DFT results

r²SCAN+rVV10 gives Li7Ca6 (R-3m) a volume of the conventional unit cell (hexagonal axes, Z = 3) of 1223 Å³ and a volume per atom of 31.36 Å³.
r2SCAN predicts that MgNb<sub>2</sub>O<sub>6</sub> (magnesium metaniobate) (P-31m) has a volume of the conventional unit cell (9 atoms) of 104.7 Å³.
r2SCAN gives AuCa<sub>2</sub>As (R3m) a volume of the conventional unit cell (hexagonal axes, 12 atoms) of 339.0 Å³.
r²SCAN+D3(BJ) predicts that Al<sub>2</sub>GaInB<sub>2</sub>Sb<sub>6</sub> (P1) has a volume of the conventional unit cell (12 atoms) of 309.0 Å³ and a volume per atom of 25.75 Å³.
PET-MAD-S 1.6 (machine-learned potential) gives GaInPd<sub>4</sub>Nb<sub>2</sub> (Pmmm) a volume of the conventional unit cell (8 atoms) of 129.2 Å³ and a volume per atom of 16.14 Å³.
r²SCAN+U predicts that ZnGe<sub>2</sub>VO<sub>6</sub> (P2<sub>1</sub>/c) has a volume of the conventional unit cell of 470.8 Å³ and a number of formula units Z of 4.
r2SCAN gives rhombohedral LaGaO3 (R-3c) a volume of the conventional unit cell (hexagonal axes) of 353.7 Å³, a number of formula units Z of 6 and a volume per atom of 11.79 Å³.
r²SCAN+rVV10 gives SrCsI<sub>2</sub>Cl (Pnma) a volume of the conventional unit cell (Z = 4) of 874.0 Å³.
r2SCAN predicts that InGeO (C2/c) has a volume of the conventional unit cell (72 atoms) of 1454 Å³ and a volume per atom of 20.20 Å³.
r²SCAN+rVV10 predicts that C18H14FNO4 (P21) has a volume of the conventional unit cell of 693.9 Å³ and a number of atoms in the cell of 76.
r²SCAN+rVV10 gives SnLi<sub>2</sub>K<sub>2</sub>Te<sub>4</sub> (Fmm2) a volume of the conventional unit cell (Z = 4) of 1123 Å³ and a volume per atom of 31.20 Å³.
PBE predicts that LiH<sub>2</sub>OCl (Cmcm) has a volume of the conventional unit cell of 460.6 Å³, a number of atoms in the cell of 40 and a volume per atom of 11.51 Å³.
r2SCAN gives Au<sub>2</sub>NiY<sub>8</sub> (C2/m) a volume of the conventional unit cell (Z = 2) of 587.8 Å³.
r2SCAN predicts that CdMg<sub>5</sub>TeS<sub>2</sub>Se<sub>3</sub> (Pmm2) has a volume of the conventional unit cell (12 atoms) of 251.7 Å³.
r2SCAN gives Be<sub>3</sub>Fe (Pm-3m) a volume of the conventional unit cell of 34.12 Å³ and a number of formula units Z of 1.
r2SCAN gives Mn<sub>3</sub>V<sub>3</sub>C (Fd-3m) a volume of the conventional unit cell (Z = 16) of 1331 Å³.
PBEsol gives AlGa<sub>4</sub>N<sub>5</sub> (I-4m2) a volume of the conventional unit cell of 226.1 Å³ and a number of formula units Z of 2.
r2SCAN predicts that Al<sub>2</sub>Se<sub>2</sub>S (Imm2) has a volume of the conventional unit cell of 243.8 Å³ and a number of formula units Z of 2.
PBEsol gives Hg<sub>2</sub>ZnMg<sub>3</sub>O<sub>6</sub> (C2) a volume of the conventional unit cell (Z = 2) of 323.7 Å³.
r2SCAN predicts that Ga<sub>3</sub>Pt<sub>4</sub>CaSr<sub>2</sub> (P-4m2) has a volume of the conventional unit cell of 211.4 Å³ and a number of atoms in the cell of 10.
PBEsol gives Hg<sub>4</sub>S<sub>3</sub>Se (Pm) a volume of the conventional unit cell of 211.0 Å³, a number of formula units Z of 1 and a volume per atom of 26.38 Å³.
PET-OMat-S (machine-learned potential) gives TeSe<sub>2</sub> (Fdd2) (remark: doubtful: it relaxed to a cell whose proportions differ from the given one's by over 8%) a volume of the conventional unit cell (Z = 8) of 732.6 Å³.
vdW-DF-C09 predicts that Ca<sub>3</sub>SiN (Pm-3m) has a volume of the conventional unit cell of 107.3 Å³ and a number of atoms in the cell of 5.
MACE-MPA-0 (machine-learned potential) predicts that In<sub>6</sub>Rh<sub>4</sub>Ti<sub>3</sub>Sc<sub>3</sub> (Amm2) has a volume of the conventional unit cell of 597.7 Å³ and a number of atoms in the cell of 32.
r²SCAN+D3(BJ) gives alpha-oxygen (C2/m) a volume of the conventional unit cell of 71.12 Å³ and a number of atoms in the cell of 4.
r2SCAN gives Bi<sub>4</sub>Sn<sub>2</sub>ZnHg (I-4) a volume of the conventional unit cell of 585.2 Å³ and a number of atoms in the cell of 16.
EAM (force field) gives Cu<sub>6</sub>AuPd (Fm-3m) a volume of the conventional unit cell (32 atoms) of 413.3 Å³.
r²SCAN+rVV10 predicts that Nb<sub>8</sub>NiPTe<sub>8</sub> (C2/m) has a volume of the conventional unit cell (Z = 2) of 854.3 Å³ and a volume per atom of 23.73 Å³.
PBE+U predicts that Pb<sub>2</sub>FeTaO<sub>6</sub> (lead ferrotantalate) (Fm-3m) has a volume of the conventional unit cell of 525.6 Å³ and a number of atoms in the cell of 40.
OFR2 predicts that Zn<sub>3</sub>Co<sub>6</sub>Si<sub>2</sub>Ge (Cmmm) has a volume of the conventional unit cell of 263.6 Å³, a number of atoms in the cell of 24 and a volume per atom of 10.98 Å³.
HSE06 predicts that RbYZnO3 (R3m) has a volume of the conventional unit cell (hexagonal axes) of 275.9 Å³ and a number of formula units Z of 3.
r2SCAN gives Zn<sub>2</sub>Ir<sub>2</sub>Ca<sub>2</sub>B (I4/mmm) a volume of the conventional unit cell of 262.6 Å³, a number of atoms in the cell of 14 and a volume per atom of 18.76 Å³.